First-principles data

We ran r2SCAN+rVV10 on rhombohedral rubidium scandium hafnium selenide (Rb$_{3}$Sc$_{3}$HfSe$_{8}$) (space group R$\bar{3}$m, rhombohedral) and found that its electron effective mass m* is 0.74 mₑ.
When tetragonal Ti-Co-Ga compound TiCo$_{4}$Ga$_{5}$ (space group P4/mmm, tetragonal) is calculated with r2SCAN+SOC, the magneto-crystalline anisotropy energy density K$_{MCA}$ is 0.22 MJ/m³ and the MAE is 0.042 meV per magnetic atom.
We ran r2SCAN0 on rock-salt BaSe (space group Fm-3m) and found that its bulk modulus B$_{0}$ is 40 GPa. In the lab, it shows a bulk modulus of 43 GPa (high-pressure x-ray diffraction).
When triclinic Ni-Ir-Zn compound Ni$_{5}$IrZn$_{2}$ (space group P$\bar{1}$, triclinic) is calculated with r2SCAN, the calculated band gap including spin-orbit coupling is 0.00 eV.
We ran r2SCAN+rVV10 on InGaSb4 (space group Cm) (no spin) and found that its average volume per atom is 31.1 Å³ per atom.
We ran PBEsol on tetragonal Ir-Ni compound Ir$_{3}$Ni (space group P4/mmm, tetragonal) and found that its average volume per atom is 13.2 Å³ per atom.
When p-type carriers in stephanite (Ag$_{5}$S$_{4}$Sb) is calculated with HSE06+SOC, the S at carrier concentration 1e+18 cm⁻³ and T = 300 K is 563 μV/K, the S at carrier concentration 1e+19 cm⁻³ and T = 300 K is 369 μV/K, the S at carrier concentration 1e+20 cm⁻³ and T = 300 K is 199 μV/K and the S at carrier concentration 1e+21 cm⁻³ and T = 300 K is 59 μV/K.
We ran HSE06 on an O self-interstitial neighboring an O self-interstitial (O$_{i}$–O$_{i}$) in monoclinic Ga$_{2}$O$_{3}$ (remark: O_i–O_i(-4) may not be converged) and found that its metastable (3−/4−) charge transition level above the VBM is 3.39 eV and its metastable (3−/4−) charge transition level below the CBM is 0.79 eV.
We ran r2SCAN+rVV10 on hexagonal rubidium manganese antimonide (RbMn$_{3}$Sb$_{5}$) (space group P6/mmm, hexagonal) and found that its net magnetization is 0.00 μB per atom.
When tetragonal Ba$_{2}$SbTe$_{5}$ (space group I4mm, tetragonal) is calculated with r2SCAN+rVV10, the interband ε$_{2}$ at 0.5 eV is 24, the interband ε$_{2}$ at 0.75 eV is 16, the interband ε$_{2}$ at 1 eV is 12, the interband ε$_{2}$ at 1.25 eV is 7.8, the interband ε$_{2}$ at 1.5 eV is 7.0 and the interband ε$_{2}$ at 2 eV is 5.5.
We ran r2SCAN+rVV10 on SrSn(001)/NbO(110) and found that its ideal work of separation (W$_{sep}$) is 1.32 J/m2, its d$_{min}$ (film–substrate) is 2.45 Å and its ΔΦ (film relative to the substrate) is 0.89 eV.
When orthorhombic calcium scandium sulfide (CaSc$_{2}$S$_{4}$) (space group Cmcm, orthorhombic) is calculated with r2SCAN shifted to the HSE06 gap, the n(0) is 2.55, the high-frequency relative permittivity is 6.50, the refractive index at 589 nm is 2.77, the birefringence Δn at long wavelengths is 0.028, the 589 nm birefringence is 0.055 and the photon energy at which the direct absorption coefficient reaches 1 μm⁻¹ is 2.47 eV.
We ran TASK on Mg3ZnS3Te (space group R3m) and found that its electron effective mass m* is 0.34 mₑ.
When tetragonal Mg-Rh compound MgRh$_{4}$ (space group I4/m, tetragonal) is calculated with r2SCAN, the worst-axis resistivity scaling figure of merit ρ$_{0}$ × λ is 13.7 ×10⁻¹⁶ Ω m².
We ran r2SCAN on hexagonal Fe-Ni compound FeNi (space group P$\bar{6}$m2, hexagonal) and found that its unscreened Drude plasma energy is 6.48 eV, its minimum unscreened ħω_p over polarizations is 5.69 eV, its energy of the lowest plasmon mode is 10.02 eV, its plasmonic quality factor −ε$_{1}$/ε$_{2}$ at 633 nm is 0.39, its solar absorptance of an opaque sample is 34 % and its light transmittance τ$_{v}$ of a 10 nm layer is 21 %.
We ran r2SCAN on orthorhombic palladium platinum antimonide (PdPt$_{5}$Sb$_{2}$) (space group Pbam, orthorhombic) and found that its Pd 4d contribution to N(E$_{F}$) in states per eV per Pd atom is 0.40, its Pt 5d contribution to N(E$_{F}$) in states per eV per Pt atom is 0.41, its Sb 5s contribution to N(E$_{F}$) in states per eV per Sb atom is 0.061 and its Sb 5p contribution to N(E$_{F}$) in states per eV per Sb atom is 0.38.
We ran r2SCAN on a Ti dopant on a Se site (TiSe) in monoclinic O$_{4}$SeTe (space group Cc, monoclinic) (1 in every 4 substituted) and found that its substitutional energy is -7.22 eV.
When trigonal thallium lanthanum tin bromide (TlLaSnBr$_{6}$) (space group P$\bar{3}$1c, trigonal) is calculated with r2SCAN+rVV10, the shortest La–Br bond length is 2.95 Å, the shortest Sn–Br bond length is 2.96 Å and the shortest Tl–Br bond length is 3.27 Å.
We ran r2SCAN+rVV10 on Hf$_{0.56}$Al$_{0.24}$Y$_{0.2}$O$_{1.362}$N$_{0.279}$ glass (remark: a learned potential made the glass) and found that its density is 7.475 g/cc, its elastic modulus is 143.929 GPa, its average cation CN is 5.726, its mean bond length ⟨d⟩ is 2.104 Å and its formation energy is -3.271 eV atom⁻¹.
We ran r2SCAN with HSE06 band edges on a K dopant on a Ba site (KBa) in triclinic Ba$_{2}$O$_{9}$P$_{2}$Te (space group P$\bar{1}$, triclinic) (2i site at (0.37, 0.81, 0.42)) (remark: further charges may be stable) and found that its spectral width of the emission at T = 300 K (e⁻ capture, initial q = 0) is 0.77 eV.
We ran r2SCAN on tetragonal AsGe$_{3}$La$_{2}$Pt$_{4}$ (space group P$\bar{4}$m2, tetragonal) and found that its number of electrons in occupied 5d states per La atom is 2.1, its mean energy of the filled lanthanum 5d states measured from the Fermi level is -2.91 eV, its number of electrons in occupied 4f states per La atom is 0.2, its mean energy of the filled lanthanum 4f states measured from the Fermi level is -2.18 eV, its number of electrons in occupied 5d states per Pt atom is 8.9 and its mean energy of the filled platinum 5d states measured from the Fermi level is -3.87 eV.
We ran PBEsol+DMFT on orthorhombic platinum nickel arsenide (Pt$_{5}$NiAs) (space group Pmmm, orthorhombic) and found that its long-time d-shell moment in the paramagnet (maximum over sites) is 0.601 Bohr magnetons and its largest instantaneous d-shell moment m$_{inst}$ is 1.071 Bohr magnetons.
We ran MACE-MPA-0 (machine-learned potential) on monoclinic ordered Ga$_{0.2}$Al$_{0.8}$As$_{0.4}$Sb$_{0.6}$(010) surface (space group Cm, monoclinic) (6.3 Å thick layer) and found that its specific surface energy is 0.50 J/m2.
When hexagonal Pt-Ag compound PtAg$_{3}$ (space group P$\bar{6}$m2, hexagonal) is calculated with r2SCAN, the free-carrier plasma frequency is 7.43 eV, the rms electron group velocity at E$_{F}$ is 10.2 ×10⁵ m/s, the resistivity–mean free path product (ρλ) is 9.37 ×10⁻¹⁶ Ω m², the minimum plasma energy ħω_p is 5.90 eV, the plasma frequency along the direction where it is highest is 8.09 eV and the ρλ along the most favorable axis is 7.66 ×10⁻¹⁶ Ω m².